Within DFT (r2SCAN), PtSn₄ intermetallic [No. 125] is found to have a D(E_F) of 0.45 per eV per atom.
V₂CrAl intermetallic [No. 123] was studied in DFT (r2SCAN), where its D(E_F) equals 0.44 per eV per atom.
LaMgGe₂ (lanthanum magnesium germanide) [No. 141] was studied in DFT (r2SCAN), where its D(E_F) equals 0.23 per eV per atom.
Within DFT (r2SCAN), hexagonal iron monogermanide is found to have a D(E_F) of 0.64 per eV per atom.
Ta₃Rh₅ intermetallic [No. 65] was studied in DFT (r2SCAN), where its D(E_F) equals 0.68 per eV per atom.
Within r2SCAN+rVV10, Ba₁₂Pd₅Au intermetallic [No. 12] is found to have a D(E_F) of 0.58 per eV per atom.
Within r2SCAN+rVV10, Y₃ZrSb₅ (yttrium zirconium antimonide) [No. 193] is found to have a D(E_F) of 0.39 per eV per atom.
Zr₉Zn₄O₃ (zirconium zinc oxide) [No. 194] was studied in DFT (r2SCAN), where its D(E_F) equals 0.53 per eV per atom.
La8Zn2Ga [C2/m] was studied in DFT (r2SCAN), where its D(E_F) equals 0.93 per eV per atom.
Ba2Au2P [C2/m] was studied in r2SCAN+rVV10, where its D(E_F) equals 0.47 per eV per atom.
Within DFT (r2SCAN), ScMg₆Zn₆ intermetallic [No. 71] is found to have a D(E_F) of 0.26 per eV per atom.
Sc₃InO (scandium indium oxide) [No. 74] was studied in DFT (r2SCAN), where its D(E_F) equals 0.46 per eV per atom.